- orthorhombic AuLaBaS3 in Cmcm, no. 63: r2SCAN+rVV10 (remark: without LO-TO splitting) highest zone-center phonon 279 cm⁻¹
- monoclinic RuZnLaRaO6 in Cm, no. 8: r2SCAN + SOC magnetic anisotropy constant 0.26 MJ/m³, magnetic anisotropy energy 0.21 meV per magnetic atom
- monoclinic ordered Sc4Pt2CuZn0.5Cd0.5 in P2/m, no. 10, under biaxial strain of -2.4% in the (001) plane, other dimensions fixed: SevenNet-l3i5 (machine-learned potential) energy relative to the unstrained cell 17.28 meV/atom, mean in-plane stress, positive in tension -6.699 GPa
- La2Ag2O2TeSe in P4mm, electrons: HSE06 + SOC highest power factor over relaxation time (300 K) 2.1 ×10¹⁰ W/(m K² s), highest power factor over relaxation time (600 K) 5.5 ×10¹⁰ W/(m K² s), highest power factor over relaxation time (900 K) 15 ×10¹⁰ W/(m K² s)
- Rb2TeCl6(110) on a Ge(110) substrate, lattice match 2: r2SCAN+rVV10 work of separation 0.777 J/m², shortest distance across 2.23 Å, interface dipole 0.113 eV
- La2Zn2Ge in C2/m: r²SCAN field gradient Vzz (Ge) -4.81 ×10²¹ V/m², field gradient's asymmetry (Ge) 0.13, quadrupole coupling size (Ge) 22.8 MHz, highest NQR line (Ge) 3.80 MHz
- tetragonal Al2Ni9Zr in P4/mmm, no. 123: r²SCAN elastic constant (C11) 286 GPa, elastic constant (C12) 143 GPa, elastic constant (C13) 162 GPa, elastic constant (C33) 262 GPa, elastic constant (C44) 131 GPa, elastic constant (C66) 119 GPa
- Sc2HfSiO7 in Cm: GGA-PBEsol static dielectric constant 11.7